First-principles data

tetragonal YZrGe in P4/nmm, no. 129 was studied in r2SCAN, where its mean Bader charge (Y) equals 1.59 e, its mean Bader charge (Zr) equals 0.56 e and its mean Bader charge (Ge) equals -2.15 e.

Within r2SCAN, monoclinic AgGeSbO₅ in C2/c, no. 15 is found to have an elastic constant (C44) of 20.0 GPa, an elastic constant (C55) of 88.1 GPa, an elastic constant (C66) of 48.4 GPa, an elastic constant (C15) of 36.2 GPa, an elastic constant (C25) of 18.4 GPa and an elastic constant (C35) of -17.6 GPa.

Within r2SCAN, monoclinic ScV₅Si₅ in C2/m, no. 12 is found to have an electrons per atom (filled shells, Sc 3d) of 2.1, a band centre from the Fermi level (filled shells, Sc 3d) of -2.31 eV, an electrons per atom (filled shells, V 3d) of 4.1, a band centre from the Fermi level (filled shells, V 3d) of -1.93 eV, an electrons per atom (filled shells, Si 3p) of 3.0 and a band centre from the Fermi level (filled shells, Si 3p) of -3.72 eV.

Within r2SCAN, monoclinic iron monoaluminide in Cm, no. 8 is found to have an electrons per atom (filled shells, Fe 3d) of 6.8, a band centre from the Fermi level (filled shells, Fe 3d) of -2.64 eV, an electrons per atom (filled shells, Al 3p) of 2.4 and a band centre from the Fermi level (filled shells, Al 3p) of -4.18 eV.

orthorhombic Zn(NH₃)CO₃ in Pna2₁, no. 33 was studied in r2SCAN+rVV10 and r2SCAN, where its electron Frohlich coupling equals 2.81, its electron polaron binding equals 148 meV, its electron polaron mass equals 1.1 m_e, its hole Frohlich coupling equals 7.13 and its mean longitudinal polar phonon equals 51 meV.

orthorhombic In₄AlPAs₄ in Imm2, no. 44 was studied in vdW-DF2, where its volume equals 30 Å³/atom.

orthorhombic Ca₃CrN₃ in Cmcm, no. 63 was studied in r2SCAN shifted to the HSE06 gap, where its refractive index at 589 nm (along a) equals 2.62, its refractive index at 589 nm (along b) equals 3.13 and its refractive index at 589 nm (along c) equals 3.87.

CaSc₂O₄(100) [Pnma] covered by MgO₂H₂(0001) [P-3m1] was studied in r2SCAN+rVV10, where its work of separation equals 0.850 J/m², its shortest distance across equals 1.51 Å and its interface dipole equals -1.10 eV.

MoO₂(010) [P2₁/c] covered by ScAl₃(111) [Pm-3m] was studied in r2SCAN+rVV10, where its work of separation equals 2.65 J/m², its shortest distance across equals 1.88 Å and its contact potential equals -1.69 eV.

Within r2SCAN, orthorhombic Y₃RhSn₂ in Pnma, no. 62 is found to have a field gradient Vzz (Rh) of 16.1 ×10²¹ V/m² and a field gradient's asymmetry (Rh) of 0.06.

Within r2SCAN, Mg2IrSn2 in C2/m is found to have an interband ε2 (3 eV) of 13 and an interband ε2 (5 eV) of 8.1.

Within HSE06, orthorhombic RuPtCu₂Al₂ in Fmm2, no. 42 is found to have a formation energy of -0.1 eV/atom.

Within r2SCAN+rVV10, CdI2-type titanium(IV) telluride (at 600 K) is found to have a median speed (heat carriers along the best direction) of 1.7 km/s and a median lifetime (heat carriers along the best direction) of 8.3 ps.

Ba3Sc2O5S in P4/mmm (at 600 K) was studied in r2SCAN, where its frequency below which heat is carried in 100 nm grains (50%) equals 111 cm-1 and its frequency below which heat is carried in 100 nm grains (90%) equals 381 cm-1.

Within r2SCAN+rVV10, tetragonal C₁₂H₈CdN₂O₄S in P-42₁m, no. 113 is found to have a hydrostatic bulk modulus of 30.9 GPa.

Within r2SCAN+U, monoclinic FeAu₃O₆ in C2/m, no. 12 is found to have a mean electron effective mass of 1.20 m_e.

NaHF2 in R-3m (at 300 K) was studied in r2SCAN, where its frequency below which heat is carried (90%) equals 156 cm-1.

Within r2SCAN, cubic LiRuIn₂ in Fm-3m, no. 225 is found to have a vibrational free energy (50 K) of 32 meV/atom, a vibrational free energy (100 K) of 27 meV/atom, a vibrational free energy (200 K) of 7 meV/atom, a vibrational free energy (298 K) of -24 meV/atom, a vibrational free energy (600 K) of -161 meV/atom and a vibrational free energy (1000 K) of -402 meV/atom.

I-42d CdSnP2(100) on I-42d ZnSnP2(100), fit 2 was studied in r2SCAN+rVV10 with dielectric-dependent hybrid r2SCAN band edges (remark: not checked against measurements), where its valence offset (film less substrate) equals -0.06 eV and its conduction offset (film less substrate) equals -0.55 eV.

Within HSE06, rhombohedral Na₃Mn₃VSe₈ in R-3m, no. 166 is found to have a calculated gap of one spin of 2.31 eV.

orthorhombic Fe₂BiSbO₈ in Immm, no. 71 (+2.4% uniaxial strain along [100], other dimensions held) was studied in TASK, where its calculated smallest direct gap equals 1.214 eV.

Within r2SCAN, orthorhombic CuAg₁₄Au in Amm2, no. 38 is found to have an electrons per atom (filled shells, Cu 3d) of 9.8, a band centre from the Fermi level (filled shells, Cu 3d) of -2.25 eV, an electrons per atom (filled shells, Ag 4d) of 9.9, a band centre from the Fermi level (filled shells, Ag 4d) of -4.75 eV, an electrons per atom (filled shells, Au 5d) of 9.8 and a band centre from the Fermi level (filled shells, Au 5d) of -4.36 eV.

The Oᵢ defect in trigonal BaSi₄O₉ in P321, no. 150 was studied in r2SCAN with HSE06 band edges, where its transition level above valence band (+2/0) equals 1.03 eV, its transition level below conduction band (+2/0) equals 5.42 eV, its transition level above valence band (0/-1) equals 3.32 eV, its transition level below conduction band (0/-1) equals 3.13 eV, its transition level above valence band (-1/-2) equals 4.80 eV and its transition level below conduction band (-1/-2) equals 1.65 eV.

Within r2SCAN, hexagonal Ba₃(BO₃)As in P6₃/mmc, no. 194 is found to have a rms displacement along one axis at 298 K (Ba) of 0.105 Å, a rms displacement along one axis at 298 K (B) of 0.088 Å, a rms displacement along one axis at 298 K (As) of 0.108 Å and a rms displacement along one axis at 298 K (O) of 0.106 Å.